Computed values

| crystal | space group | system | functional | spin polarisation near the Fermi level [%] | largest spin moment on one atom [μB] | mean in-plane stress, positive in tension [GPa] |
|---|---|---|---|---|---|---|
| RbPrSe2 | R-3m | +2.4% biaxial strain in the (10-10) plane, other dimensions held | PBEsol | 100 | 1.953 | 1.692 |